DFT results

[HSE] CaBi₂O₆ (P3̄1m, No. 162), -0.5% (0001) biaxial strain: V/N = 15 Å³ per atom
[PET-MAD-S 1.6 (machine-learned potential)] In₅BAlP₇ (R3m, No. 160): V/N = 23 Å³ per atom